Simulation summary

compound; symmetry; theory; volume-specific absorption cross-section σ_abs/V of a small sphere in H₂O (400–700 nm) [μm²/μm³]; volume-specific absorption cross-section σ_abs/V of a small sphere in H₂O (700–1350 nm) [μm²/μm³]
tetragonal WRhPdPt; P4mm, No. 99; r2SCAN; 9.9; 3.0